Simulation summary

Q: What does PBE+D3(BJ) give for Bi2S3Sb2Se3 (space group Cm)?
A: The cell volume is 507.9 Å³, the number of atoms in the cell is 20 and the volume per atom is 25.39 Å³.

Q: What does r²SCAN give for RbNaFe2O4 (space group P21)?
A: The cell volume is 240.8 Å³, the number of formula units Z is 2 and the volume per atom is 15.05 Å³.

Q: What does PBEsol give for SrHOBr (space group P63mc)?
A: The cell volume (Z = 2) is 156.8 Å³.

Task: estimate the PET-OMat-S (machine-learned potential) result for Fe2MnPd2Pt (space group P2/m) (remark: not the ground state).
Answer: cell volume (Z = 1) 85.32 Å³

Q: What does MACE-MPA-0 (machine-learned potential) give for GeNi2Si (space group Pmn2_1)?
A: The cell volume (8 atoms) is 102.8 Å³.

Q: What does HSE06 give for CdCl6CsY (space group P312)?
A: The cell volume (9 atoms) is 321.8 Å³.

Task: estimate the r2SCAN+U result for K3CoF6 (space group Fm-3m).
Answer: cell volume 629.2 Å³ and number of formula units Z 4

Q: What does r2SCAN+rVV10 give for Cs3YBi2 (space group Ibam)?
A: The cell volume is 1231 Å³, the number of formula units Z is 4 and the volume per atom is 51.29 Å³.